Crystal  Symmetry  Functional  Result
Cs$_{2}$MgBr$_{2}$Cl$_{2}$  I4/mmm, #139  hybrid DFT (HSE06)  unit cell volume (Z = 2) 479.5 Å³
BSe (boron monoselenide)  P-62c, #190  r²SCAN+rVV10  volume of the conventional unit cell (Z = 28) 940.2 Å³
MoVCsCl₆  P3m1  r²SCAN+U+rVV10  unit cell volume 269.3 Å³; number of atoms in the cell 9
Hg$_{3}$Sn$_{3}$Se$_{4}$Te$_{2}$  C2/m, #12  SevenNet-0 (machine-learned potential)  volume of the unit cell 667.1 Å³; number of atoms in the cell 24
ZnCdAl$_{4}$Se$_{8}$  C2, #5  DFT (PBEsol)  cell volume 683.9 Å³; number of formula units Z 2
In$_{2}$GaB$_{2}$N$_{5}$  R3m, #160  DFT (r2SCAN)  conventional cell volume (hexagonal axes) 323.6 Å³; number of formula units Z 3
antiperovskite Li$_{3}$HSe  -  DFT (r2SCAN)  unit cell volume 60.90 Å³; number of atoms in the cell 5; volume per atom 12.18 Å³
TaS$_{2}$ (tantalum(IV) sulfide)  R-3m, #166  rVV10  unit-cell volume (hexagonal axes, Z = 3) 183.1 Å³; volume per atom 20.34 Å³
LiGa2  Cmmm  DFT (r2SCAN)  unit cell volume 190.4 Å³; number of atoms in the cell 12; volume per atom 15.87 Å³
BeMgCd$_{2}$TeSe$_{3}$  Cm, #8  DFT (r2SCAN)  unit cell volume 422.6 Å³; number of atoms in the cell 16
V$_{2}$Cl$_{3}$F  C2/m, #12  r²SCAN+U+rVV10  volume of the conventional unit cell 506.6 Å³; number of atoms in the cell 24
Hg2Cd  I4/mmm  DFT (r2SCAN)  cell volume V 143.1 Å³; number of atoms in the cell 6